formula; symmetry; case; theory; remark; result
Al(111) on PdSi(011) (MnP structure); -; -; r²SCAN+rVV10; this method failed its lab check; "work of separation (WoS) 1.96 J m-2; min(W_sep, 2γ_metal) 1.96 J m-2"
Fm-3m SnTe(110) on I4/mmm Pr2O2Te(103); -; -; r²SCAN+rVV10; -; "work of interfacial separation 0.626 J m-2; closest atomic contact across the interface 2.17 Å; dipole potential step across the interface 0.776 eV"
HgZr2Mg2; I4/mmm, tetragonal; -; HSE12; -; minimum optical phonon frequency ω_min at the Γ point (imaginary modes negative) 88.86 1/cm
TaAl2PO8; Cmmm, orthorhombic; under an applied pressure of 6 GPa; r²SCAN; -; mean atomic volume 8.9 Å³/atom
PdCuSe4; C2/m, monoclinic; -; r²SCAN; -; "L* value 88; CIELAB a* -1; b* value 2; CIELAB chroma C* 2"
MnPO4·H2O; C2/c, monoclinic; -; r²SCAN+U shifted to the HSE06 gap; -; "n(589 nm) at 55° from c 1.68; index of refraction for b-polarized light (589 nm) 1.81; 589 nm refractive index along an indicatrix axis inclined at 33° to a 1.87"
NbBaF6; R-3m, rhombohedral; -; r²SCAN; -; volumetric mass density 4.70 g/cm^3
PuCsBr6; R-3m, rhombohedral; -; r²SCAN+U; -; "Vzz(Cs) -1.70 ×10²¹ V/m²; Cs quadrupolar asymmetry parameter ηQ 0.02; magnitude of e²qQ/h at the Cs site 0.141 MHz; highest-frequency Cs NQR line 0.030 MHz; Vzz(Br) 21.1 ×10²¹ V/m²; Br quadrupolar asymmetry parameter ηQ 0.19"